When orthorhombic La2RuC (Immm, orthorhombic) is calculated with r²SCAN+rVV10, the ΔE_hull is 122 meV/atom, the energy of cohesion is 5.93 eV per atom, the density of states at the Fermi energy is 0.72 per eV per atom, the Sommerfeld parameter γ from the bare DOS at EF is 6.80 mJ/(mol K²) and the calculated density is 6.19 g/cc. When monoclinic La4Rh2Au5 (P2/m, monoclinic) is calculated with r²SCAN, the ΔE_hull is 19 meV/atom, the energy of cohesion is 4.81 eV per atom, the density of states at the Fermi energy is 0.45 per eV per atom, the Sommerfeld parameter γ from the bare DOS at EF is 11.8 mJ/(mol K²), the calculated density is 10.86 g/cc and the formation energy with SOC is -0.834 eV per atom. We ran r²SCAN on Tm3Ir4Ge13 (Pm-3n) (remark: 4f levels left out) and found that its ΔE_hull is 68 meV/atom, its density of states at the Fermi energy is 0.33 per eV per atom, its Sommerfeld parameter γ from the bare DOS at EF is 15.6 mJ/(mol K²), its calculated density is 10.33 g/cc and its formation energy with SOC is -0.489 eV per atom. We ran r²SCAN on Ti2Zn3 (I4/mmm) and found that its ΔE_hull is 34 meV/atom, its energy of cohesion is 3.00 eV per atom, its density of states at the Fermi energy is 0.37 per eV per atom, its Sommerfeld parameter γ from the bare DOS at EF is 4.35 mJ/(mol K²) and its calculated density is 6.45 g/cc. When cubic Li2ZnSn (Fm-3m, cubic) is calculated with r²SCAN, the ΔE_hull is 112 meV/atom, the energy of cohesion is 2.23 eV per atom, the density of states at the Fermi energy is 0.27 per eV per atom, the Sommerfeld parameter γ from the bare DOS at EF is 2.56 mJ/(mol K²), the calculated density is 4.91 g/cc and the formation energy with SOC is -0.257 eV per atom. When orthorhombic TaNbGa2 (Pmc21, orthorhombic) is calculated with r²SCAN, the ΔE_hull is 70 meV/atom, the energy of cohesion is 5.34 eV per atom, the density of states at the Fermi energy is 0.18 per eV per atom, the Sommerfeld parameter γ from the bare DOS at EF is 1.72 mJ/(mol K²), the calculated density is 10.47 g/cc and the formation energy with SOC is -0.330 eV per atom. We ran r²SCAN on rhombohedral Ba3Tc2O9 (R-3m, rhombohedral) and found that its ΔE_hull is 0.0 meV/atom, its energy of cohesion is 5.53 eV per atom, its density of states at the Fermi energy is 0.29 per eV per atom, its Sommerfeld parameter γ from the bare DOS at EF is 9.5 mJ/(mol K²) and its calculated density is 6.43 g/cc. When LaSc5Al4 (P4/mmm) is calculated with r²SCAN, the ΔE_hull is 48 meV/atom, the energy of cohesion is 4.21 eV per atom, the density of states at the Fermi energy is 0.50 per eV per atom, the Sommerfeld parameter γ from the bare DOS at EF is 11.7 mJ/(mol K²) and the calculated density is 3.65 g/cc.